Simulation summary

At the the learned potential PET-MAD, at its own relaxed structure and not DFT's level, tetragonal NbAuSn<sub>2</sub> (space group P4/mbm, No. 127) shows a MLIP-relaxed volume of 20.29 Å3/atom, a MLIP formation energy (MLIP-relaxed structures) of 0.057 eV atom⁻¹ and a MLIP energy above competing phases (MLIP-relaxed structures) of 202 meV per atom.